{"compound": "GaBAs2", "space_group": "P-4m2, no. 115", "system": "-1% biaxial strain in the (001) plane", "method": "DFT-PBEsol", "strain normal to the (001) plane [%]": 0.685}
{"compound": "sodium hexafluorophosphate (NaPF6)", "space_group": "Fm-3m, no. 225", "system": "+3% biaxial strain in the (001) plane", "method": "DFT (r2SCAN)", "remark": "doubtful", "strain normal to the (001) plane [%]": -0.435}
{"compound": "rutile GeO2", "space_group": "P42/mnm", "system": "+1.5% biaxial strain in the (001) plane", "method": "DFT-PBEsol", "strain normal to the (001) plane [%]": -0.875}
{"compound": "cassiterite (tin(IV) oxide)", "system": "+3% biaxial strain in the (001) plane", "method": "DFT-PBEsol", "strain normal to the (001) plane [%]": -1.876}
{"compound": "ruthenium oxide (RuO2)", "space_group": "P42/mnm, no. 136", "system": "-1.5% biaxial strain in the (001) plane", "method": "DFT-PBEsol", "strain normal to the (001) plane [%]": 1.121}
{"compound": "tetragonal LaC2", "space_group": "I4/mmm", "system": "-1% biaxial strain in the (001) plane", "method": "DFT-PBEsol", "strain normal to the (001) plane [%]": 0.130}
{"compound": "TiWRu2 intermetallic", "space_group": "P4/mmm, no. 123", "system": "+1.5% biaxial strain in the (001) plane", "method": "DFT-PBEsol", "strain normal to the (001) plane [%]": -1.490}
{"compound": "Zr2Ag", "space_group": "I4/mmm", "system": "+1.5% biaxial strain in the (001) plane", "method": "DFT-PBEsol", "strain normal to the (001) plane [%]": -2.179}
{"compound": "scandium aluminum nitride Sc3AlN4", "space_group": "I4/mmm, no. 139", "system": "-0.5% biaxial strain in the (001) plane", "method": "DFT-PBEsol", "strain normal to the (001) plane [%]": 0.298}
{"compound": "CuAu-ordered InGaP2", "space_group": "P-4m2, no. 115", "system": "-1.5% biaxial strain in the (001) plane", "method": "DFT-PBEsol", "strain normal to the (001) plane [%]": 1.436}
{"compound": "strontium zinc nitride Sr2ZnN2", "space_group": "I4/mmm, no. 139", "system": "+0.75% biaxial strain in the (001) plane", "method": "DFT-PBEsol", "strain normal to the (001) plane [%]": -0.312}
{"compound": "zinc-blende ZnS", "space_group": "F-43m, no. 216", "system": "-3% biaxial strain in the (001) plane", "method": "DFT-PBEsol", "remark": "doubtful", "strain normal to the (001) plane [%]": 3.599}
{"compound": "SnSi2Ge3", "space_group": "I-4m2, no. 119", "system": "+1.5% biaxial strain in the (001) plane", "method": "DFT-PBEsol", "strain normal to the (001) plane [%]": -1.232}
{"compound": "HP3-silicon(IV) sulfide", "system": "-1.5% biaxial strain in the (001) plane", "method": "DFT-PBEsol", "strain normal to the (001) plane [%]": 1.687}
{"compound": "cadmium diarsenide (CdAs2)", "space_group": "I4122, no. 98", "system": "+1% biaxial strain in the (001) plane", "method": "DFT-PBEsol", "strain normal to the (001) plane [%]": -0.824}